Simulation summary

Cs2LiSbCl6 (space group Fm-3m) by DFT-r2SCAN -> cell volume V (40 atoms) 1157 Å³
YCo₃Zn₂ (space group P6/mmm) by DFT-r2SCAN -> cell volume V (6 atoms) 88.26 Å³
Mn₂TiO₅ (space group Cmc2₁) by DFT-HSE06 -> unit-cell volume (32 atoms) 362.6 Å³
Hf2ZrGeO8 (space group I-4) by SG4 -> unit-cell volume (Z = 2) 256.3 Å³
La₄Pd₃Li (space group Pmm2) by DFT-PBEsol -> volume of the conventional unit cell 201.2 Å³, number of atoms in the cell 8, volume per atom 25.15 Å³
La2GaSi5 (space group Amm2) by PET-MAD-S 1.6 (machine-learned potential) -> volume of the conventional unit cell 316.2 Å³, number of atoms in the cell 16
Y₂CoNiSe₆ (space group R3̄) by DFT-r2SCAN -> unit cell volume (hexagonal axes, Z = 3) 599.8 Å³, volume per atom 19.99 Å³
RbYS2 (space group R-3m) by r2SCAN+rVV10 -> conventional cell volume (hexagonal axes) 323.8 Å³, number of formula units Z 3